SrZn2As2 [P-3m1], Sr on Zn's site, in the growth that favours it most by r2SCAN with HSE06 band edges -> formation energy with Fermi level in mid gap 1.78 eV
In3GaN4 [Cm], interstitial N, in equilibrium with the phases into which the crystal would decompose by r2SCAN with HSE06 band edges (remark: further charges may be stable) -> formation energy with Fermi level in mid gap 1.83 eV
BaGe2 [Pnma], In on Ge's site, site 4c at 0.42 0.25 0.59, in the growth that favours it most by r2SCAN with HSE06 band edges -> formation energy with Fermi level in mid gap 0.66 eV
Al$_2$La$_4$O$_9$ [P2$_1$/c], V$_\text{O}$, 4e position (0.43, 0, 0.11), grown under conditions most conducive to this defect by r2SCAN with HSE06 band edges (remark: further charges may be stable) -> formation energy with Fermi level in mid gap -1.16 eV